{"compound": "Nb3HfP4", "space_group": "Pm-3m", "method": "r2SCAN", "mass per unit volume [g/cm^3]": 7.240, "mean nearest-neighbour distance [Å]": 2.554, "length of lattice vector a [Å]": 5.108, "mean Nb-site bond distance (CN = 6) [Å]": 2.554}
{"compound": "GaRuSc", "space_group": "Cmcm", "method": "r²SCAN+SOC", "volume [Å^3/atom]": 16.7}
{"compound": "MnSb2F8", "space_group": "C2/m", "method": "r²SCAN with spin–orbit coupling", "MAE/V [MJ/m³]": 0.047, "magnetocrystalline anisotropy energy [meV per magnetic atom]": 0.047}
{"compound": "CaLi2", "space_group": "Fd-3m", "method": "r2SCAN", "Li-site Vzz [×10²¹ V/m²]": 0.00, "Ca-site Vzz [×10²¹ V/m²]": 0.00}
{"compound": "double perovskite NbLaCa2O6", "method": "HSE06", "calculated E_gap [eV]": 4.84}
{"compound": "In2MnCsBr5", "space_group": "I4/mcm", "method": "r²SCAN+U+rVV10", "ΔHf [eV atom⁻¹]": -1.20}
{"compound": "UFeNaN3", "space_group": "P21/m", "method": "r2SCAN", "b-axis hole mass mh,b [m₀]": 5.3, "hole eff. mass (12° from ab-plane normal) [m₀]": 40}
{"compound": "LiAg2MoO3F3", "space_group": "R3", "system": "on the lattice of Na2LiMoO3F3", "method": "HSE12", "calculated Eg^dir [eV]": 4.198}
{"compound": "Au2NbVS4", "space_group": "P-6m2", "method": "r²SCAN with spin–orbit coupling", "orbital magnetic moment of vanadium with spins along c [μB]": -0.005, "V orbital moment for magnetization along the a axis [μB]": -0.013}
{"compound": "CaRu2Al9", "space_group": "P6/mmm", "method": "r2SCAN", "volume [Å^3/atom]": 17.0}
{"compound": "Nb3SeI4Br3", "space_group": "P3m1", "method": "r²SCAN+rVV10", "hole effective mass mh* in the (001) plane [m₀]": 6.3, "hole effective mass along [001] [m₀]": 8.3}
{"compound": "IrMnCrSi", "space_group": "F-43m", "method": "r2SCAN", "Im ε_inter at ħω = 0.5 eV": 3.9, "Im ε_inter at ħω = 0.75 eV": 5.3, "Im ε_inter at ħω = 1 eV": 17, "Im ε_inter at ħω = 1.25 eV": 27, "Im ε_inter at ħω = 1.5 eV": 24, "Im ε_inter at ħω = 2 eV": 17}